HfZr7Si4 (Amm2) | r2SCAN | mean separation ⟨d⟩ between zirconium and its 15 closest neighbors 3.210 Å